Computed values

Al2 Ba1 Se2 Te2 (Cccm) / r2SCAN / total spin moment per formula unit 0.00 μB